crystal & space group & theory & a [angstrom] & b-axis lattice constant [angstrom] & cell parameter along the c axis [angstrom] & crystal density [g cm⁻³] & average nearest-neighbour interatomic distance [angstrom] \\
\hline
Ag$_{2}$TaW$_{3}$ & Cmmm, #65 & DFT (r2SCAN) & 3.189 & 4.430 & 14.09 & 15.82 & 2.727 \\